{"compound": "intermetallic AgIn", "space_group": "P2_1/m", "method": "MS-PBEl", "cell volume V [Å³]": 82.97, "number of formula units Z": 2, "volume per atom [Å³]": 20.74}
{"compound": "niobium tungsten titanium oxide NbWTi2O8", "space_group": "Pm", "method": "LDA", "cell volume (Z = 1) [Å³]": 128.0, "volume per atom [Å³]": 10.67}
{"compound": "intermetallic ThAuIn", "space_group": "P6_3mc", "method": "r2SCAN", "conventional cell volume [Å³]": 482.0, "number of atoms in the cell": 18}
{"compound": "cesium thallium tin chloride CsTlSn2Cl6", "space_group": "P4/mmm", "method": "PET-OMat-S (machine-learned potential)", "cell volume V [Å³]": 352.7, "number of formula units Z": 1}
{"compound": "intermetallic AuCuIn2Bi4", "space_group": "P3m1", "method": "r2SCAN", "volume of the unit cell [Å³]": 220.0, "number of formula units Z": 1}
{"compound": "CaTe", "space_group": "P63/mmc", "method": "r2SCAN+rVV10", "conventional cell volume (Z = 2) [Å³]": 129.2}
{"compound": "intermetallic ScTa2", "space_group": "Fd-3m", "method": "SCAN", "conventional cell volume (Z = 8) [Å³]": 481.4}
{"compound": "rhombohedral Sb2Te3", "method": "r2SCAN+D3(BJ)", "volume of the unit cell (hexagonal axes) [Å³]": 491.0, "number of atoms in the cell": 15}
{"compound": "ZnGa2STeSe2", "space_group": "P1", "method": "PBEsol", "unit cell volume (7 atoms) [Å³]": 170.1}
{"compound": "erbium tantalum oxide ErTaO4", "space_group": "I-4m2", "method": "MACE-MPA-0 (machine-learned potential)", "unit-cell volume [Å³]": 177.8, "number of formula units Z": 2, "volume per atom [Å³]": 14.82}
{"compound": "La2NiPdSi4", "space_group": "Amm2", "method": "r2SCAN", "cell volume V (16 atoms) [Å³]": 301.3}
{"compound": "alpha-Al", "method": "PBE", "unit cell volume (4 atoms) [Å³]": 65.60}